First-principles data

triclinic Rb7Mn2I11 (P1, No. 1); r²SCAN+U+rVV10 (remark: the magnetic order is undecided); maximum local moment m_max 4.64 μB; saturation magnetic polarisation Js 0.00 T; lowest energy among non-FM spin configurations, referenced to FM 0.0 meV per magnetic atom
monoclinic HfCrSb4 (Cm, No. 8); r²SCAN; G-modulus 32.4 GPa; E-modulus 82.7 GPa; Poisson coefficient 0.28; volumetric mass density 8.25 g/cm3; bulk modulus of elasticity 59.3 GPa; A^U 1.2
tetragonal Pd5AuIn4 (P4/mmm, No. 123); r²SCAN; spectral width of the hyperbolic regime 0.00 eV; avg. Im ε_inter for λ from 800 to 2500 nm 18
cubic KEuPd4 (F-43m, No. 216); r²SCAN; reflectance at a wavelength of 450 nm 51 %; reflectance at a wavelength of 550 nm 52 %; reflectance at a wavelength of 633 nm 52 %; reflectance at a wavelength of 650 nm 55 %
PbTa6C3Ge4 (R3m); PBEsol; density of states within about 0.4 eV of the Fermi energy 0.708 states/eV per atom
cubic TmTl (100)/orthorhombic In4Se3 (100); r²SCAN+rVV10 (remark: this method failed a lab check: work of separation); work of separation (WoS) 2.83 J m-2
rhombohedral Rb3Au3Sb2 (R-3m, No. 166), electrons; HSE06 + spin-orbit coupling; (PF/τ)_max (300 K, abs(S) ≥ 100 μV/K) 3.4 ×10¹⁰ W/(m K² s); (PF/τ)_max (600 K, abs(S) ≥ 100 μV/K) 31 ×10¹⁰ W/(m K² s)
monoclinic RbZn(HSeO3)2Cl (P2/c, No. 13), S_{Cl}; r²SCAN with HSE06 band edges; zero-phonon transition energy for electron capture by the q = 0 defect 3.08 eV; dFC (electron capture, initial charge state 0) 0.65 eV; mean energy of the phonons coupled to electron capture by a center of charge 0 74 meV; classical electron capture barrier for charge state 0 2.27 eV; emission maximum assuming radiative electron capture by a center of charge 0 2.43 eV; emission bandwidth at 300 K for electron capture by a center of charge 0 0.55 eV
cubic PbLa3I3 (I4132, No. 214); r²SCAN+rVV10; C11 81.1 GPa; C12 6.2 GPa; C44 8.2 GPa
cubic MnIr2Al (Fm-3m, No. 225), in the MnCo2Al lattice; HISS (remark: without LO-TO splitting); ω_max(Γ) 313 cm^-1
Sr2Ag(BO3)2 (C2/m); r²SCAN (remark: may be too low, without LO-TO splitting); frequency of the highest phonon mode 1386 cm^-1
tetragonal Ba4BiP (P4/mmm, No. 123); r²SCAN+rVV10; shortest Ba–P distance 3.33 Å; shortest Ba–Bi distance 3.57 Å
rhombohedral platinum disulfide (PtS2) (R-3m, No. 166), carriers: electrons; a thermal average over PBEsol's bands (fitted to HSE06's, with spin-orbit coupling); electron conductivity effective mass (HSE06) 0.525 m_e
ScNbFe2 (Fm-3m); r²SCAN; CIELAB lightness 80; CIE a* 1; CIE b* 2; CIE 1976 a,b chroma 3
InAs–Al0.125Ga0.875As0.3125Sb0.6875 heterointerface, strained to InAs (110); HSE06 + spin-orbit coupling; barrier height for electrons going from InAs to Al0.125Ga0.875As0.3125Sb0.6875 0.604 eV; barrier height for holes going from InAs to Al0.125Ga0.875As0.3125Sb0.6875 -0.481 eV; calculated band gap Eg of InAs 0.300 eV; calculated band gap Eg of Al0.125Ga0.875As0.3125Sb0.6875 0.423 eV
tetragonal Zn2SnS4 (I-4, No. 82); PBEsol; lowest optical-branch frequency at the BZ center (negative for an imaginary mode) 90.75 cm^-1; ε∞ (isotropic average) 6.725; orientationally averaged refractive index in the long-wavelength limit 2.593
thortveitite-type scandium pyrogermanate (C2/m, No. 12), +1.5% (100) biaxial strain; HSE06+BSE; binding energy of the lowest zero-momentum exciton 0.935 eV; lowest optically allowed excitonic transition energy 5.373 eV; refractive index n at 589 nm with electron-hole interaction 1.955; vs measured: unstrained Sc2Ge2O7 (C2/m): refractive index 1.847
orthorhombic HfGeTe4 (010)/cubic ZnSe (110) heterojunction; r²SCAN+rVV10 with HSE06 band edges; barrier height for holes going from HfGeTe4 to ZnSe 0.970 eV; barrier height for electrons going from ZnSe to HfGeTe4 -0.720 eV
β-NaFeO2-type magnesium tin nitride, electrons; HSE06 + spin-orbit coupling; thermoelectric power (TEP) at 300 K with doping of 1e+18 per cubic centimetre -289 μV K⁻¹; thermoelectric power (TEP) at 300 K with doping of 1e+19 per cubic centimetre -117 μV K⁻¹; thermoelectric power (TEP) at 300 K with doping of 1e+20 per cubic centimetre -31 μV K⁻¹
tetragonal LaTiGe (P4/nmm, No. 129), V_{Ti}^0, Ti-rich chemical potentials; r²SCAN; unrelaxed defect formation energy 2.16 eV; total magnetic moment change ΔM 1.8 μB
hexagonal LaZrPd4Al2 (P-6m2, No. 187); r²SCAN; DOS(EF) 0.71 per eV per atom
Tl2ZnFeF6 (Immm); r²SCAN+U; per-atom electron population of the occupied Fe(3d) states 6.1; VBM-referenced center of mass of the occupied Fe 3d partial DOS -3.33 eV; per-atom electron population of the occupied F(2p) states 5.7; VBM-referenced center of mass of the occupied F 2p partial DOS -4.78 eV
orthorhombic Fr2Mn3S4 (Ibam, No. 72); r²SCAN; TCW -1550 K
rhombohedral thallium bismuth telluride (TlBiTe2) (R-3m, No. 166), Te_{i}, under the most favorable growth conditions for the defect; r²SCAN+rVV10 with HSE06 band edges; defect formation energy of the -2 charge state for EF at the valence band edge 3.37 eV
tetragonal Li3Hg2Tl (P4/mmm, No. 123); r²SCAN; per-atom electron population of the occupied Hg(5d) states 10; DOS-weighted average of E − EF over occupied Hg 5d states -7.60 eV; per-atom electron population of the occupied Tl(6s) states 1.6; DOS-weighted average of E − EF over occupied Tl 6s states -6.52 eV; per-atom electron population of the occupied Tl(6p) states 2.5; DOS-weighted average of E − EF over occupied Tl 6p states -2.28 eV
rock-salt PbSe (Fm-3m), Pb on Se's site; r²SCAN+rVV10 with HSE06 band edges; no. of unpaired e⁻ (charge +4) 0.00; no. of unpaired e⁻ (charge +2) 0.00; no. of unpaired e⁻ (charge 0) 2; no. of unpaired e⁻ (charge -1) 1; no. of unpaired e⁻ (charge -2) 0.00
monoclinic CsLaGeS4 (P21/m, No. 11); r²SCAN+rVV10 shifted to the HSE06 gap; n∞ 2.19; high-frequency dielectric constant 4.78; refractive index n (λ = 589 nm) 2.28; birefringence in the long-wavelength limit 0.076; birefringence at a wavelength of 589 nm 0.096; Abbe number Vd 18
PKU-5 (Al4B6O15), (11-20) surface, ending in B over O, from the bulk band edges; r²SCAN; CBM depth below vacuum 2.3 eV
trigonal ordered Hf0.5Ti1.5AlC (P3m1, No. 156), Mg_{Ti} (site 3 of 3), site fraction 1/12; r²SCAN; density of states within about 0.4 eV of the Fermi energy 0.408 states/eV per atom
monoclinic C11H4O3S2 (P21, No. 4); r²SCAN+rVV10; density of states effective mass for electrons 2.5 m_e; conduction band effective density of states Nc at 300 K 1e+20 cm⁻³; CB1–CB2 separation 0.01 eV; hole effective mass mh* 2.3 m_e; hole DOS effective mass 3.2 m_e; effective DOS Nv (T = 300 K) 1.4e+20 cm⁻³
PdAuGa3 (Immm); r²SCAN; absorptive part of the interband relative permittivity at 3 eV 11; absorptive part of the interband relative permittivity at 5 eV 5.7
Hf3PSe3 (Pm-3m); r²SCAN+rVV10, with independent particles; k_film(193 nm) 1.80; refractive index n of the film at 193 nm 2.12